calcium scandium silicate garnet / r2SCAN / square root of the per-axis mean-square displacement (MSD) of Ca at 0 K 0.046 Å / square root of the per-axis mean-square displacement (MSD) of Sc at 0 K 0.039 Å / square root of the per-axis mean-square displacement (MSD) of Si at 0 K 0.039 Å / square root of the per-axis mean-square displacement (MSD) of O at 0 K 0.053 Å
ZnMnAl4Se8 (C2) / r2SCAN / square root of the per-axis mean-square displacement (MSD) of Zn at 0 K 0.049 Å / square root of the per-axis mean-square displacement (MSD) of Mn at 0 K 0.051 Å / square root of the per-axis mean-square displacement (MSD) of Al at 0 K 0.052 Å / square root of the per-axis mean-square displacement (MSD) of Se at 0 K 0.044 Å
Na4MgSi2Se6 (C2) / r2SCAN / square root of the per-axis mean-square displacement (MSD) of Na at 0 K 0.076 Å / square root of the per-axis mean-square displacement (MSD) of Mg at 0 K 0.065 Å / square root of the per-axis mean-square displacement (MSD) of Si at 0 K 0.049 Å / square root of the per-axis mean-square displacement (MSD) of Se at 0 K 0.046 Å
CuGaRhO4 (P4_122) / r2SCAN / square root of the per-axis mean-square displacement (MSD) of Cu at 0 K 0.048 Å / square root of the per-axis mean-square displacement (MSD) of Ga at 0 K 0.036 Å / square root of the per-axis mean-square displacement (MSD) of Rh at 0 K 0.030 Å / square root of the per-axis mean-square displacement (MSD) of O at 0 K 0.051 Å
CaCrP2O7 (P-1) / r2SCAN+U / square root of the per-axis mean-square displacement (MSD) of Ca at 0 K 0.051 Å / square root of the per-axis mean-square displacement (MSD) of Cr at 0 K 0.044 Å / square root of the per-axis mean-square displacement (MSD) of P at 0 K 0.041 Å / square root of the per-axis mean-square displacement (MSD) of O at 0 K 0.059 Å
Ca2TaN3 (Cmc2_1) / r2SCAN / square root of the per-axis mean-square displacement (MSD) of Ca at 0 K 0.046 Å / square root of the per-axis mean-square displacement (MSD) of Ta at 0 K 0.028 Å / square root of the per-axis mean-square displacement (MSD) of N at 0 K 0.056 Å
high-barium disilicate / r2SCAN / square root of the per-axis mean-square displacement (MSD) of Ba at 0 K 0.040 Å / square root of the per-axis mean-square displacement (MSD) of Si at 0 K 0.043 Å / square root of the per-axis mean-square displacement (MSD) of O at 0 K 0.063 Å
MgGe(PO4)2 (C2/m) / r2SCAN / square root of the per-axis mean-square displacement (MSD) of Mg at 0 K 0.056 Å / square root of the per-axis mean-square displacement (MSD) of Ge at 0 K 0.033 Å / square root of the per-axis mean-square displacement (MSD) of P at 0 K 0.037 Å / square root of the per-axis mean-square displacement (MSD) of O at 0 K 0.053 Å
Na5Zr2F13 (C2/m) / r2SCAN / square root of the per-axis mean-square displacement (MSD) of Na at 0 K 0.068 Å / square root of the per-axis mean-square displacement (MSD) of Zr at 0 K 0.036 Å / square root of the per-axis mean-square displacement (MSD) of F at 0 K 0.067 Å
cobalt digermanide (CoGe2) (I4/mcm) / r2SCAN / square root of the per-axis mean-square displacement (MSD) of Co at 0 K 0.044 Å / square root of the per-axis mean-square displacement (MSD) of Ge at 0 K 0.041 Å
V2GeC (P6_3/mmc) / r2SCAN / square root of the per-axis mean-square displacement (MSD) of V at 0 K 0.037 Å / square root of the per-axis mean-square displacement (MSD) of Ge at 0 K 0.039 Å / square root of the per-axis mean-square displacement (MSD) of C at 0 K 0.051 Å
Heusler Ru2TiSn (Fm-3m) / r2SCAN / square root of the per-axis mean-square displacement (MSD) of Ru at 0 K 0.031 Å / square root of the per-axis mean-square displacement (MSD) of Ti at 0 K 0.040 Å / square root of the per-axis mean-square displacement (MSD) of Sn at 0 K 0.030 Å
K4HgP2 (R-3m) / r2SCAN+rVV10 / square root of the per-axis mean-square displacement (MSD) of K at 0 K 0.069 Å / square root of the per-axis mean-square displacement (MSD) of Hg at 0 K 0.042 Å / square root of the per-axis mean-square displacement (MSD) of P at 0 K 0.062 Å
Fe2SeS (P4mm) / r2SCAN+rVV10 / square root of the per-axis mean-square displacement (MSD) of Fe at 0 K 0.047 Å / square root of the per-axis mean-square displacement (MSD) of Se at 0 K 0.044 Å / square root of the per-axis mean-square displacement (MSD) of S at 0 K 0.052 Å
Magnéli phase tetravanadium heptoxide / r2SCAN+U / square root of the per-axis mean-square displacement (MSD) of V at 0 K 0.037 Å / square root of the per-axis mean-square displacement (MSD) of O at 0 K 0.053 Å
Ca4VF10 (C2/m) / r2SCAN+U / square root of the per-axis mean-square displacement (MSD) of Ca at 0 K 0.046 Å / square root of the per-axis mean-square displacement (MSD) of V at 0 K 0.044 Å / square root of the per-axis mean-square displacement (MSD) of F at 0 K 0.061 Å
Ba2CoSbO6 (I4/mmm) / r2SCAN+U / square root of the per-axis mean-square displacement (MSD) of Ba at 0 K 0.034 Å / square root of the per-axis mean-square displacement (MSD) of Co at 0 K 0.041 Å / square root of the per-axis mean-square displacement (MSD) of Sb at 0 K 0.028 Å / square root of the per-axis mean-square displacement (MSD) of O at 0 K 0.058 Å
Ba2Co(SeO3)2Cl2 (Pnnm) / r2SCAN+U / square root of the per-axis mean-square displacement (MSD) of Ba at 0 K 0.040 Å / square root of the per-axis mean-square displacement (MSD) of Co at 0 K 0.044 Å / square root of the per-axis mean-square displacement (MSD) of Se at 0 K 0.040 Å / square root of the per-axis mean-square displacement (MSD) of Cl at 0 K 0.061 Å / square root of the per-axis mean-square displacement (MSD) of O at 0 K 0.064 Å
BaSrMgAs2 (Cmc21) / r2SCAN+rVV10 / square root of the per-axis mean-square displacement (MSD) of Ba at 0 K 0.040 Å / square root of the per-axis mean-square displacement (MSD) of Sr at 0 K 0.046 Å / square root of the per-axis mean-square displacement (MSD) of Mg at 0 K 0.060 Å / square root of the per-axis mean-square displacement (MSD) of As at 0 K 0.044 Å
Sr3Ir4Ga4 (I-43m) / r2SCAN / square root of the per-axis mean-square displacement (MSD) of Sr at 0 K 0.047 Å / square root of the per-axis mean-square displacement (MSD) of Ir at 0 K 0.030 Å / square root of the per-axis mean-square displacement (MSD) of Ga at 0 K 0.042 Å
MnGa2AlS6 (C2/c) / r2SCAN / square root of the per-axis mean-square displacement (MSD) of Mn at 0 K 0.046 Å / square root of the per-axis mean-square displacement (MSD) of Ga at 0 K 0.042 Å / square root of the per-axis mean-square displacement (MSD) of Al at 0 K 0.054 Å / square root of the per-axis mean-square displacement (MSD) of S at 0 K 0.052 Å
Sr4OI6 (P63mc) / r2SCAN+rVV10 / square root of the per-axis mean-square displacement (MSD) of Sr at 0 K 0.048 Å / square root of the per-axis mean-square displacement (MSD) of O at 0 K 0.061 Å / square root of the per-axis mean-square displacement (MSD) of I at 0 K 0.046 Å
Zr2Se3S (Pmn2_1) / r2SCAN+rVV10 / square root of the per-axis mean-square displacement (MSD) of Zr at 0 K 0.042 Å / square root of the per-axis mean-square displacement (MSD) of Se at 0 K 0.042 Å / square root of the per-axis mean-square displacement (MSD) of S at 0 K 0.050 Å
CsTmS2 (R-3m) / r2SCAN+rVV10 / square root of the per-axis mean-square displacement (MSD) of Cs at 0 K 0.045 Å / square root of the per-axis mean-square displacement (MSD) of Tm at 0 K 0.034 Å / square root of the per-axis mean-square displacement (MSD) of S at 0 K 0.051 Å
Fe3(BO3)F3 (P6_3/m) / r2SCAN+U / square root of the per-axis mean-square displacement (MSD) of Fe at 0 K 0.043 Å / square root of the per-axis mean-square displacement (MSD) of B at 0 K 0.052 Å / square root of the per-axis mean-square displacement (MSD) of O at 0 K 0.056 Å / square root of the per-axis mean-square displacement (MSD) of F at 0 K 0.063 Å
IrPSe (Pca2_1) / r2SCAN / square root of the per-axis mean-square displacement (MSD) of Ir at 0 K 0.025 Å / square root of the per-axis mean-square displacement (MSD) of P at 0 K 0.040 Å / square root of the per-axis mean-square displacement (MSD) of Se at 0 K 0.033 Å
Y3SbO3 (C2/m) / r2SCAN / square root of the per-axis mean-square displacement (MSD) of Y at 0 K 0.038 Å / square root of the per-axis mean-square displacement (MSD) of Sb at 0 K 0.037 Å / square root of the per-axis mean-square displacement (MSD) of O at 0 K 0.058 Å
melilite-type Eu2MnSi2O7 / r2SCAN+U / square root of the per-axis mean-square displacement (MSD) of Eu at 0 K 0.038 Å / square root of the per-axis mean-square displacement (MSD) of Mn at 0 K 0.045 Å / square root of the per-axis mean-square displacement (MSD) of Si at 0 K 0.043 Å / square root of the per-axis mean-square displacement (MSD) of O at 0 K 0.062 Å
CaYAgSe3 (P2_1/m) / r2SCAN / square root of the per-axis mean-square displacement (MSD) of Ag at 0 K 0.048 Å / square root of the per-axis mean-square displacement (MSD) of Ca at 0 K 0.059 Å / square root of the per-axis mean-square displacement (MSD) of Y at 0 K 0.041 Å / square root of the per-axis mean-square displacement (MSD) of Se at 0 K 0.044 Å
PaPt5 (F-43m) / r2SCAN / square root of the per-axis mean-square displacement (MSD) of Pa at 0 K 0.030 Å / square root of the per-axis mean-square displacement (MSD) of Pt at 0 K 0.034 Å
BaCaCuO3 (C2/m) / r2SCAN / square root of the per-axis mean-square displacement (MSD) of Ba at 0 K 0.035 Å / square root of the per-axis mean-square displacement (MSD) of Ca at 0 K 0.048 Å / square root of the per-axis mean-square displacement (MSD) of Cu at 0 K 0.039 Å / square root of the per-axis mean-square displacement (MSD) of O at 0 K 0.060 Å
strontium metaniobate (SrNb2O6) (C2/m) / r2SCAN / square root of the per-axis mean-square displacement (MSD) of Sr at 0 K 0.043 Å / square root of the per-axis mean-square displacement (MSD) of Nb at 0 K 0.033 Å / square root of the per-axis mean-square displacement (MSD) of O at 0 K 0.059 Å